DFT results

Crystal	Space group	Theory	Remark	Formation energy [eV atom⁻¹]
AgAu7In2Sb2	C2/m	r2SCAN	-	-0.05
Cs2MoF7	C2/c	r2SCAN+U	-	-2.92
Sr2TaN3	C2/c	r2SCAN	-	-1.36
Cu2S3	R-3m	LDA	doubtful: it includes the strain energy of another functional's geometry	-0.14
NaZr2PTe2	R-3m	TPSS	doubtful: it includes the strain energy of another functional's geometry	-1.21
FrMg4Bi2Sb	P4/mmm	r2SCAN+rVV10	-	-0.54
Ca3V2O7	I4/mmm	SOGGA11	doubtful: it includes the strain energy of another functional's geometry	-2.32
C15 TmPt2	-	vdW-DF2	-	-1.08
Ca3Al2	P42/mnm	r2SCAN	-	-0.23
NiIr3Ga4	Im-3m	BEEF-vdW	-	-0.34
C20H28N2O10	P-1	r2SCAN+rVV10	-	-0.47
La5Cu2In	I4/mcm	r2SCAN	-	-0.24